Calculated properties

At the r²SCAN+SOC level, monoclinic Cu2HfTe3 (space group #11) shows a spin splitting ΔE_VB of 0.00 meV, a spin-splitting parameter α of the valence band of 0.00 eV Å, a conduction-band spin splitting of 0.00 meV and a conduction-band spin-splitting coefficient α of 0.00 eV Å. At the r²SCAN+SOC level, tetragonal CaMgF4 (space group #125) shows a spin splitting ΔE_VB of 0.00 meV, a spin-splitting parameter α of the valence band of 0.00 eV Å, a conduction-band spin splitting of 0.00 meV and a conduction-band spin-splitting coefficient α of 0.00 eV Å. At the r²SCAN+SOC level, monoclinic Na4GeO3 (space group #9) shows a spin splitting ΔE_VB of 0.00 meV and a conduction-band spin splitting of 0.00 meV. At the r²SCAN+SOC level, high-temperature LiBH4 shows a spin splitting ΔE_VB of 0.00 meV and a conduction-band spin splitting of 0.00 meV. At the r²SCAN+SOC level, CsLiCl2 (space group C2/c) shows a spin splitting ΔE_VB of 0.00 meV, a spin-splitting parameter α of the valence band of 0.00 eV Å, a conduction-band spin splitting of 0.00 meV and a conduction-band spin-splitting coefficient α of 0.00 eV Å. At the r²SCAN+SOC level, RbZr2(PO4)3 (space group R-3c) shows a spin splitting ΔE_VB of 0.00 meV, a spin-splitting parameter α of the valence band of 0.00 eV Å, a conduction-band spin splitting of 0.00 meV and a conduction-band spin-splitting coefficient α of 0.00 eV Å. According to r²SCAN+SOC, KZnGaCl4 (space group P21/m) has a spin splitting ΔE_VB of 0.00 meV, a spin-splitting parameter α of the valence band of 0.00 eV Å, a conduction-band spin splitting of 0.00 meV and a conduction-band spin-splitting coefficient α of 0.00 eV Å. According to r²SCAN+SOC, monoclinic Ag3NbBr2Cl6 (space group #12) has a spin splitting ΔE_VB of 0.00 meV, a spin-splitting parameter α of the valence band of 0.00 eV Å, a conduction-band spin splitting of 0.00 meV and a conduction-band spin-splitting coefficient α of 0.00 eV Å. According to r²SCAN+SOC, NaP4N7 (space group C2/c) has a spin splitting ΔE_VB of 0.00 meV, a spin-splitting parameter α of the valence band of 0.00 eV Å, a conduction-band spin splitting of 0.00 meV and a conduction-band spin-splitting coefficient α of 0.00 eV Å. At the r²SCAN+SOC level, monoclinic RbZn(HSeO3)2Br (space group #13) shows a spin splitting ΔE_VB of 0.00 meV, a spin-splitting parameter α of the valence band of 0.00 eV Å, a conduction-band spin splitting of 0.00 meV and a conduction-band spin-splitting coefficient α of 0.00 eV Å. At the r²SCAN+SOC level, tetragonal TlAgAu2F8 (space group #82) shows a spin splitting ΔE_VB of 12 meV and a conduction-band spin splitting of 2 meV. At the r²SCAN+SOC level, SrYCuTe2Se (space group Cmcm) shows a spin splitting ΔE_VB of 0.00 meV, a spin-splitting parameter α of the valence band of 0.00 eV Å, a conduction-band spin splitting of 0.00 meV and a conduction-band spin-splitting coefficient α of 0.00 eV Å.